Calculated properties

crystal, method, B_0 [GPa], expt.
rock-salt CaSe, PBEsol, 52, bulk modulus = 51 GPa